Compound; Space group; Theory; Remark; Result; measured
BaCaTc2O8; P-3m1; r2SCAN meta-GGA; -; "E_above_hull 81 meV per atom; E_coh 5.46 eV atom⁻¹; crystal density 3.71 g/cc"; -
Na3LaI6; C2; r2SCAN+rVV10; -; "E_above_hull 32 meV per atom; E_coh 3.19 eV atom⁻¹; crystal density 4.13 g/cc; formation energy E_f calculated with spin–orbit coupling (SOC) -1.545 eV atom⁻¹"; -
silver monofluoride (AgF); P6_3/mmc; r2SCAN meta-GGA; -; "E_above_hull 98 meV per atom; E_coh 2.94 eV atom⁻¹; crystal density 5.90 g/cc"; "AgF (Fm-3m): cohesive energy = 571 kJ/mol (heats of formation); AgF (rock salt (B1), Fm-3m): density = 7.076 g/cm³"
cesium chlorochromate (CsCrO3Cl); Pnma; r2SCAN meta-GGA; -; "E_above_hull 0.0 meV per atom; E_coh 4.24 eV atom⁻¹; crystal density 3.41 g/cc"; -
potassium iron vanadium sulfide KFeVS3; P2_1/m; r2SCAN meta-GGA; -; "E_above_hull 18 meV per atom; E_coh 4.30 eV atom⁻¹; crystal density 3.22 g/cc"; -
cesium magnesium tin chloride Cs3MgSn2Cl9; P-3m1; r2SCAN+rVV10; -; "E_above_hull 23 meV per atom; E_coh 3.44 eV atom⁻¹; crystal density 3.53 g/cc; formation energy E_f calculated with spin–orbit coupling (SOC) -1.906 eV atom⁻¹"; -
Sr7TiN6; Pbcn; r2SCAN meta-GGA; -; "E_above_hull 0.0 meV per atom; E_coh 4.26 eV atom⁻¹; crystal density 4.63 g/cc"; -
barium erbium copper selenide BaErCuSe3; Cmcm; r2SCAN+rVV10; 4f levels left out; "E_above_hull 0.0 meV per atom; crystal density 6.69 g/cc"; -
CdP4O11; P-1; r2SCAN meta-GGA; -; "E_above_hull 0.0 meV per atom; E_coh 5.03 eV atom⁻¹; crystal density 3.16 g/cc"; -
2H-WS2; P63/mmc; r2SCAN+rVV10; -; "E_above_hull 6 meV per atom; E_coh 5.76 eV atom⁻¹; crystal density 7.48 g/cc; formation energy E_f calculated with spin–orbit coupling (SOC) -0.886 eV atom⁻¹"; cohesive energy = 5.78 eV per atom, density = 7.5 g/cm³ (C7), formation enthalpy = -62 kcal/mol (298 K)
thallium protactinium sulfide TlPa2S5; I4/mcm; r2SCAN+rVV10; -; "E_above_hull 0.0 meV per atom; E_coh 5.55 eV atom⁻¹; crystal density 7.15 g/cc; formation energy E_f calculated with spin–orbit coupling (SOC) -1.605 eV atom⁻¹"; -
Sr2GdRuO6; I4/m; r2SCAN meta-GGA; -; "E_above_hull 12 meV per atom; E_coh 5.77 eV atom⁻¹; crystal density 6.31 g/cc"; -
Ni2Mn3Fe(PO4)6; P1; r2SCAN+U; -; "E_above_hull 31 meV per atom; crystal density 3.61 g/cc"; -
potassium sodium mercury phosphide K2Na2HgP2; R-3m; r2SCAN+rVV10; -; "E_above_hull 26 meV per atom; E_coh 2.15 eV atom⁻¹; crystal density 3.00 g/cc; formation energy E_f calculated with spin–orbit coupling (SOC) -0.452 eV atom⁻¹"; -
C16H16O6; P-1; r2SCAN+rVV10; -; "E_above_hull 226 meV per atom; E_coh 4.99 eV atom⁻¹; crystal density 1.48 g/cc"; -
lithium lead chloride Li2Pb5Cl12; C2/m; r2SCAN+rVV10; -; "E_above_hull 50 meV per atom; E_coh 3.37 eV atom⁻¹; crystal density 4.78 g/cc; formation energy E_f calculated with spin–orbit coupling (SOC) -1.469 eV atom⁻¹"; -
silver uranium bromide Ag2UBr6; R-3; r2SCAN+U; -; "E_above_hull 2 meV per atom; crystal density 5.43 g/cc"; -
C8H10I2; C2/c; r2SCAN+rVV10; -; "E_above_hull 180 meV per atom; E_coh 4.38 eV atom⁻¹; crystal density 2.46 g/cc; formation energy E_f calculated with spin–orbit coupling (SOC) 0.021 eV atom⁻¹"; -
SrNbSbO6; P-31c; r2SCAN meta-GGA; -; "E_above_hull 58 meV per atom; E_coh 5.64 eV atom⁻¹; crystal density 5.06 g/cc; formation energy E_f calculated with spin–orbit coupling (SOC) -2.543 eV atom⁻¹"; -
calcium magnesium arsenide CaMg2As2; P-3m1; r2SCAN meta-GGA; -; "E_above_hull 0.0 meV per atom; E_coh 3.39 eV atom⁻¹; crystal density 3.40 g/cc"; density = 3.4 g/cm³ (Al2CaSi2 type, X-ray density)
lithium copper chloride Li3CuCl6; Cmc2_1; r2SCAN meta-GGA; -; "E_above_hull 96 meV per atom; E_coh 3.03 eV atom⁻¹; crystal density 2.10 g/cc"; -
CaMnO3; Pnma; r2SCAN+U; -; "E_above_hull 12 meV per atom; crystal density 4.61 g/cc"; -
Sr2CoO2Br2; I4/mmm; r2SCAN+U+rVV10; -; "E_above_hull 0.0 meV per atom; crystal density 5.22 g/cc"; -
chromium titanium fluoride CrTiF6; P-1; r2SCAN+U; -; "E_above_hull 0.0 meV per atom; crystal density 3.55 g/cc"; -